With r2SCAN, we obtain for Ti3Nb2Ge3 (P63/mcm) a unit cell volume (Z = 2) of 268.0 Å³. Calculations on CuBiSeO (P4/nmm) with LDA yield a conventional cell volume (8 atoms) of 130.8 Å³. Calculations on MgP3Te (P21) with r2SCAN+rVV10 yield a cell volume of 1053 Å³ and a number of formula units Z of 8. Calculations on LaOH (F-43m) with HSE06 yield a cell volume (12 atoms) of 181.0 Å³. With SCAN+rVV10, we obtain for Al2NP (R3m) a unit cell volume (hexagonal axes) of 178.7 Å³ and a number of formula units Z of 3. With MACE-MPA-0 (machine-learned potential), we obtain for ordered Ta0.5Nb0.5C (P3m1) a unit cell volume (12 atoms) of 135.8 Å³. With rVV10, we obtain for AlN (P-6m2) a unit-cell volume (Z = 2) of 51.65 Å³. With r2SCAN, we obtain for Ba2PbGe2 (P4/mbm) a unit cell volume of 325.4 Å³ and a number of formula units Z of 2. Calculations on Rb2Ga2SiGe (Amm2) with PET-MAD-S 1.6 (machine-learned potential) yield a cell volume V of 351.9 Å³, a number of atoms in the cell of 12 and a volume per atom of 29.33 Å³. With SevenNet-0 (machine-learned potential), we obtain for Sr6CSCl6 (P4/mmm) a cell volume (14 atoms) of 414.4 Å³. Calculations on CuO (Cc) with r2SCAN+U yield a volume of the unit cell (32 atoms) of 321.0 Å³. With PBEsol, we obtain for Ti2W2Ge3Si5 (P4mm) a unit cell volume of 170.1 Å³ and a number of formula units Z of 1. With r2SCAN+rVV10, we obtain for Cd2SnGeN4 (I-4) a cell volume V of 226.7 Å³ and a number of formula units Z of 2. Calculations on KAsSe2 (Cc) with HSE06 yield a volume of the unit cell of 1072 Å³ and a number of atoms in the cell of 32. With HSE06, we obtain for Ni3V (P63/mmc) a cell volume of 86.28 Å³ and a number of formula units Z of 2. Calculations on InCuPd (I4mm) with r2SCAN yield a cell volume of 93.72 Å³, a number of formula units Z of 2 and a volume per atom of 15.62 Å³. Calculations on Sn2Ge3SiC2 (Pm) with r2SCAN yield a volume of the unit cell of 157.6 Å³, a number of atoms in the cell of 8 and a volume per atom of 19.70 Å³. Calculations on AlInZrV (P4mm) with PET-OMAD-S (machine-learned potential) yield a volume of the unit cell of 70.22 Å³ and a number of formula units Z of 1. Calculations on Pd5GeP (P4/mmm) with optB88-vdW yield a volume of the unit cell of 107.3 Å³ and a number of formula units Z of 1. With PET-OMAD-S (machine-learned potential), we obtain for ε-TaN (P-62m) a conventional cell volume (Z = 3) of 67.47 Å³. With HSE06, we obtain for ordered In0.375Al0.625As (Pm) a unit-cell volume (16 atoms) of 397.0 Å³ and a volume per atom of 24.81 Å³. With MACE-MPA-0 (machine-learned potential), we obtain for CrNaO2 (R-3m) a cell volume V (hexagonal axes) of 153.9 Å³ and a number of atoms in the cell of 12. Calculations on rutile-type WO2 with LAK yield a unit cell volume of 67.48 Å³ and a number of atoms in the cell of 6. Calculations on ZnCrTi2 (P4/mmm) with AM05 yield a unit cell volume of 56.91 Å³, a number of atoms in the cell of 4 and a volume per atom of 14.23 Å³. Calculations on Rh2Ni (Immm) with vdW-DF-cx yield a cell volume V of 76.19 Å³, a number of formula units Z of 2 and a volume per atom of 12.70 Å³. Calculations on Ru2Pt2GeSi (R3m) with PBEsol yield a unit cell volume (hexagonal axes, 36 atoms) of 549.6 Å³ and a volume per atom of 15.27 Å³. Calculations on Al2BiP (I-42d) with r2SCAN+rVV10 yield a unit cell volume (16 atoms) of 405.8 Å³. Calculations on YScIn2O6 (P-3m1) with MACE-MPA-0 (machine-learned potential) yield a unit cell volume (Z = 1) of 139.9 Å³. With r2SCAN, we obtain for Fe2SeS3 (R-3) a unit cell volume (hexagonal axes) of 500.8 Å³, a number of formula units Z of 6 and a volume per atom of 13.91 Å³. Calculations on Ge4C (R3m) with optB88-vdW yield a volume of the unit cell (hexagonal axes) of 589.8 Å³, a number of formula units Z of 6 and a volume per atom of 19.66 Å³. Calculations on IrB (P4/nmm) with rSCAN yield a conventional cell volume of 42.70 Å³ and a number of formula units Z of 2. With PBE+U, we obtain for Co7PrO12 (Immm) a unit-cell volume of 374.4 Å³, a number of formula units Z of 2 and a volume per atom of 9.360 Å³.